Simulation summary

At the AM05 level, Ru2MoTi in P4/mmm (remark: doubtful: it includes the strain energy of another functional's geometry) shows a ΔE_f of -0.26 eV/atom.

At the DFT-HSE06 level, a Sr-site vacancy in Sc2SrS4 in Pnma shows an ε(0/2+) − E_v of 0.24 eV, an E_c − ε(0/2+) of 2.09 eV, an ε(2-/0) − E_v of 0.60 eV and an E_c − ε(2-/0) of 1.73 eV.

According to r2SCAN with spin–orbit coupling, MoBi6O12 in R-3 has an undoped Seebeck coefficient at 900 K of 132 μV K⁻¹.

According to DFT (LDA), Ni4B3 in Pnma has a density of states within about 0.4 eV of the Fermi energy of 0.346 states/eV per atom.

At the r2SCAN+rVV10 level, C8H18F6O6P2S2 in R-3m shows an electron DOS effective mass of 7.3 m_e, an effective DOS N_c (T = 300 K) of 5e+20 cm^-3, an E_CB2 − E_CB1 of 0.00 eV, a hole effective mass m_h* of 32 m_e, a DOS effective mass m*_DOS (holes) of 17 m_e and an effective density of states at the valence band edge at 300 K of 1.7e+21 cm^-3.

At the DFT-PBEsol level, Mn2HfPb3O9 in P-3m1 shows an atomic volume of 11.9 Å³/atom.

According to PET-OMat-S (machine-learned potential), PdLiKCl6 in P312 has a softest optical mode frequency at q = 0 (negative if unstable) of 42.43 cm^-1.

According to DFT-r2SCAN, ordered InP0.6Sb0.4 in Imm2 has a softest optical mode frequency at q = 0 (negative if unstable) of 37.65 cm^-1, a mean phonon thermal conductivity κ_ph at a temperature of 300 K of 11.91 W/m-K and an orientation-averaged phonon thermal conductivity at 300 K for isotopically pure material of 11.96 W/m-K.

At the DFT-HSE06 level, H in an interstitial position paired with a Ca-site vacancy in fluorite calcium fluoride (remark: the host may rearrange around v_Ca–H_i(+1); the host may rearrange around v_Ca(0)) shows a binding energy E_b ((V_Ca–H_i)⁺ formed from V_Ca⁰ + H_i⁺, energy cost of separating the pair) of 1.35 eV.

At the r2SCAN+U level, SnCr2MnO6 in R3 (for T = 600 K) shows an intragrain lattice thermal conductivity along a for a grain size of 100 nm of 4.5 W/m-K, a lattice thermal conductivity κ_L of an individual 100 nm crystallite along the b axis of 4.5 W/m-K and an intragrain lattice thermal conductivity along c for a grain size of 100 nm of 4.3 W/m-K.

According to DFT-PBEsol, Pb5Ge6C in P3m1 (cell parameters taken from Sn5Ge6C) has a theoretical bandgap energy of 0.00 eV.

At the r2SCAN+rVV10 with HSE06 band edges level, interstitial Sb in GaAlSb2 in I-42d shows a zero-phonon line for electron capture in charge state 0 of 0.83 eV, a relaxation energy for electron capture in charge state 0 of 0.12 eV, an average vibrational quantum for electron capture by a centre of charge 0 of 24 meV, a lower bound on the Huang–Rhys factor S for electron capture in charge state 0 of 5.2, a classical electron capture barrier for charge state 0 of 1.00 eV and a free-to-bound emission peak (radiative electron capture, initial q = 0) of 0.71 eV.

At the r2SCAN shifted to the HSE06 gap level, SrTa2O11P2 in R-3m shows an ordinary refractive index at 589 nm of 1.86 and a refractive index at 589 nm for light polarized along c of 1.85.

At the r2SCAN+U level, NaTlWF6 in P-31c shows an electron DOS effective mass of 15 m_e, an effective DOS N_c (T = 300 K) of 1.5e+21 cm^-3, an energy of the next same-spin conduction band above the lowest conduction band of 0.00 eV, a ΔE from CBM to opposite-spin CBM of 0.92 eV, a hole effective mass m_h* of 5.1 m_e and a DOS effective mass m*_DOS (holes) of 3.9 m_e.

According to DFT-r2SCAN, SrMg2V2O8 in I41cd has a d_NN(V–O) of 1.68 Å, a d_NN(Mg–O) of 2.03 Å and a d_NN(Sr–O) of 2.62 Å.

According to r2SCAN+rVV10, I4/mmm SrGa4(103) on Fm-3m Cu(111) has a work of separation per unit area of 2.24 J/m2, a shortest distance across the interface of 2.41 Å and a contact potential difference Φ(SrGa4) − Φ(Cu) of -0.905 eV.